When TlPtBiO6 [P312, No. 149] (biaxially strained by +1.6% in the (10-10) plane) is calculated with LDA, the calculated band gap is 0.00 eV.
We ran r²SCAN on MgZr2F10 [C2/c, No. 15] and found that its energy above hull is 43 meV/atom, its cohesive energy is 5.64 eV/atom and its density is 3.82 g/cm³.